Simulation summary

PET-OMat-S (machine-learned potential) run on Au1 Bi2 Y1 [P4/mmm, No. 123], V_Y (q = 0) center, 32-atom supercell, referenced to the pure elements finished: defect formation energy = 1.65 eV
PBEsol run on In6PAs3Sb2 [P-4m2], neutral P interstitial, 24-atom cell, from the pure elements finished: defect formation energy = 1.97 eV
HSE06 run on Co1 Fe4 Ir1 Si2 [P-4m2, No. 115], Co_Ir (q = 0) center, 32-atom supercell, referenced to the pure elements (remark: doubtful: it includes the strain energy of another functional's geometry) finished: defect formation energy = 0.69 eV
HSE06 run on Ca2 Pd1 Rh1 Sn4 [Amm2, No. 38], Sn_Pd (q = 0) center, 32-atom supercell, referenced to the pure elements (remark: doubtful: it includes the strain energy of another functional's geometry) finished: defect formation energy = 2.51 eV
PET-OMat-S (machine-learned potential) run on C1 Co1 La1 [P4₂/mmc, No. 131], C_Co (q = 0) center, 24-atom supercell, referenced to the pure elements finished: defect formation energy = 1.02 eV
r2SCAN run on monoclinic Cu2SiS3 [Cc], neutral Cu vacancy, Cu-rich finished: defect formation energy = 0.37 eV
HSE06 run on LaZnF5 [C2/c], neutral Zn interstitial, 28-atom cell, from the pure elements finished: defect formation energy = 2.26 eV
r2SCAN run on ZrOS [P213], neutral O vacancy, O-rich finished: defect formation energy = 5.92 eV